DFT results

Within r²SCAN, Zn2CdMgS4 (I-42m, no. 121) is found to have a unit cell volume of 346.9 Å³ and a number of atoms in the cell of 16.
Within PBE, CoNiSi4 (P4/mmm, no. 123) is found to have a volume of the unit cell of 77.98 Å³ and a number of formula units Z of 1.
PbCaNa2Br6 (R3, no. 146) was studied in vdW-DF, where its unit-cell volume (hexagonal axes) equals 1037 Å³ and its number of formula units Z equals 3.
BiPd3 (I4/mmm, no. 139) was studied in r²SCAN, where its volume of the unit cell equals 138.4 Å³ and its number of formula units Z equals 2.
RaSi2O5 (Pnma, no. 62) was studied in HSE06, where its unit cell volume (32 atoms) equals 511.0 Å³ and its volume per atom equals 15.97 Å³.
Within PBEsol, In4Al3Sb3As4 (R3m) is found to have a unit cell volume (hexagonal axes) of 1194 Å³, a number of atoms in the cell of 42 and a volume per atom of 28.44 Å³.
Within PBEsol, Li2HOI (Pnma, no. 62) is found to have a unit cell volume of 373.1 Å³ and a number of atoms in the cell of 20.
CuYCaSe3 (Cmcm, no. 63) was studied in r²SCAN, where its unit-cell volume equals 558.7 Å³, its number of formula units Z equals 4 and its volume per atom equals 23.28 Å³.
NiCrO2 (P3m1, no. 156) was studied in SevenNet-0 (machine-learned potential), where its conventional cell volume equals 116.2 Å³ and its number of formula units Z equals 3.
SnGe2O6 (C2, no. 5) was studied in rigid-ion Morse (force field), where its unit cell volume equals 328.6 Å³ and its number of atoms in the cell equals 18.
Rb3K2AgBi2 (R-3m) was studied in PBEsol, where its unit cell volume (hexagonal axes, Z = 3) equals 962.2 Å³.
Ga2In3As4Sb (R3m, no. 160) was studied in PET-OMat-S (machine-learned potential), where its volume of the unit cell (hexagonal axes, 30 atoms) equals 858.5 Å³.
AlScY2O6 (C2/m, no. 12) was studied in WC, where its volume of the conventional unit cell (20 atoms) equals 224.4 Å³ and its volume per atom equals 11.22 Å³.
FeMnF4 (Cmmm) was studied in SevenNet-0 (machine-learned potential), where its unit cell volume (Z = 2) equals 160.2 Å³.
Within r²SCAN, ZnCd3STe3 (Amm2, no. 38) is found to have a volume of the unit cell of 494.8 Å³ and a number of formula units Z of 2.
Within r²SCAN, Cu2SrLi2As2 (R-3m, no. 166) is found to have a volume of the conventional unit cell (hexagonal axes) of 373.6 Å³, a number of atoms in the cell of 21 and a volume per atom of 17.79 Å³.